First-principles data

orthorhombic La<sub>4</sub>NiPd<sub>3</sub> (space group Pmm2) | r2SCAN | E<sub>form</sub>: -0.69 eV/atom
monoclinic Mg<sub>2</sub>ZnS<sub>3</sub> (space group Cc) | r2SCAN | ε<sub>s</sub>: 7.0
Ni5CuIn2 (space group R-3m) | r2SCAN | E<sub>form</sub>: -0.02 eV/atom
Ra2UF8 (space group No. 12) | r2SCAN+U | electric field gradient V<sub>zz</sub> at Ra: 22.3 ×10²¹ V/m² | electric field gradient asymmetry η at the radium nucleus: 0.98
SnAs7 (space group R-3m) | r2SCAN+rVV10 | shear modulus G: 24 GPa | elastic modulus (E): 62 GPa
orthorhombic CsHoZnSe<sub>3</sub> (space group Cmcm) | r2SCAN+rVV10 | second-order elastic constant C<sub>44</sub>: 11.0 GPa | second-order elastic constant C<sub>55</sub>: 25.5 GPa | second-order elastic constant C<sub>66</sub>: 17.9 GPa
tetragonal Ta<sub>2</sub>Fe<sub>5</sub>GaB<sub>2</sub> (space group P4/mbm) | r2SCAN | density of states at the Fermi level with spin-orbit coupling: 0.45 per eV per atom
Cu2CdSnSeS3 (space group Cm) | r2SCAN shifted to the HSE06 gap | calculated offset of the absorption onset above the band gap: 0.01 eV | direct absorption edge (α = 10 μm⁻¹): 1.98 eV | direct absorption coefficient at 589 nm: 12 per μm | ideal solar cell efficiency for a 0.5 μm thick absorber with direct absorption only: 30.7 %
In<sub>4</sub>S<sub>5</sub>Br, 2D sheet, two widely spaced dopants | HSE06 (remark: doubtful) | EA: 4.30 eV
Y2Zn3Ga5 (space group Ibam) | r2SCAN | imaginary dielectric function ε<sub>2</sub> (interband only) at 0.5 eV: 27 | imaginary dielectric function ε<sub>2</sub> (interband only) at 0.75 eV: 43 | imaginary dielectric function ε<sub>2</sub> (interband only) at 1 eV: 42 | imaginary dielectric function ε<sub>2</sub> (interband only) at 1.25 eV: 35 | imaginary dielectric function ε<sub>2</sub> (interband only) at 1.5 eV: 35 | imaginary dielectric function ε<sub>2</sub> (interband only) at 2 eV: 30
trigonal BiPdSbO<sub>6</sub> (space group P-31c) | r2SCAN | rms displacement of Bi along c at 298 K: 0.075 Å | rms displacement of Bi perpendicular to c at 298 K: 0.077 Å | rms displacement of Pd along c at 298 K: 0.068 Å | rms displacement of Pd perpendicular to c at 298 K: 0.054 Å | rms displacement of Sb along c at 298 K: 0.072 Å | rms displacement of Sb perpendicular to c at 298 K: 0.057 Å
L10 PdPt (space group P4/mmm) | r2SCAN | real relative permittivity (n² − k²) at 633 nm: -24 | imaginary part of the dielectric function at 633 nm: 21
rhombohedral TaB<sub>6</sub> (space group R-3m), spin-restricted | r2SCAN | D<sub>calc</sub>: 7.13 g/cc | cohesive energy: 6.64 eV/atom | density of states at the Fermi energy: 0.126 per eV per atom
trigonal Hf<sub>3</sub>Pt<sub>2</sub>SSe<sub>9</sub> (space group P3m1), -0.5% strain applied along the [1-100] axis | RS-DDH+SOC | calculated minimum direct energy gap: 1.389 eV
V3Rh6Ga (space group P21/m) | r2SCAN | Bader volume averaged over V sites: 9.4 Å^3 | Bader volume averaged over Rh sites: 16.1 Å^3 | Bader volume averaged over Ga sites: 10.9 Å^3
Na2MnSiO4 (space group Pc) | r2SCAN+U and HSE06 (remark: signs depend on the cell's orientation) | e<sub>11</sub> component of the piezoelectric stress tensor: -0.82 C/m2 | e<sub>12</sub> component of the piezoelectric stress tensor: 0.38 C/m2 | e<sub>13</sub> component of the piezoelectric stress tensor: 0.43 C/m2 | e<sub>15</sub> component of the piezoelectric stress tensor: 0.02 C/m2 | e<sub>24</sub> component of the piezoelectric stress tensor: 0.00 C/m2 | e<sub>26</sub> component of the piezoelectric stress tensor: 0.30 C/m2
Cmmm BiTi8O7(010) on P63/mmc SrCuAs(10-12) | r2SCAN+rVV10 with HSE06 band edges (remark: this method failed a lab check: a barrier's change between two metals on one substrate) | barrier height Φ<sub>Bn</sub>: 0.43 eV | barrier height Φ<sub>Bp</sub>: 0.09 eV
tetragonal SmMnSbO (space group P4/nmm) | HSE06 (remark: 4f levels left out) | calculated bandgap energy: 1.01 eV
cubic Y<sub>2</sub>O<sub>3</sub>(110) deposited on monoclinic HfSe<sub>3</sub>(001) | r2SCAN+rVV10 with HSE06 band edges | valence band offset (film relative to the substrate): -0.662 eV | conduction band offset (film relative to the substrate): 4.19 eV
tetragonal Sc<sub>5</sub>Sb<sub>4</sub>Te (space group I4/m) | PBEsol | mean atomic volume: 24.4 Å3/atom
TaFe4Co (space group F-43m) | r2SCAN | μ_0M_s: 1.54 T | Fermi-level spin polarization: -60 %
hexagonal CaAu<sub>2</sub>Sn (space group P6<sub>3</sub>/mmc) | r2SCAN | imaginary dielectric function ε<sub>2</sub> (interband only) at 3 eV: 8.4 | imaginary dielectric function ε<sub>2</sub> (interband only) at 5 eV: 5.6
YSc2As (space group Cmcm) | r2SCAN | second-order elastic constant C<sub>11</sub>: 128 GPa | second-order elastic constant C<sub>12</sub>: 44.0 GPa | second-order elastic constant C<sub>13</sub>: 51.1 GPa | second-order elastic constant C<sub>22</sub>: 120 GPa | second-order elastic constant C<sub>23</sub>: 42.7 GPa | second-order elastic constant C<sub>33</sub>: 127 GPa
Sr2Cu4As3P (space group P-4m2) | r2SCAN | position of the reflectivity dip: 560 nm | reflectance R(λ<sub>dip</sub>): 25 %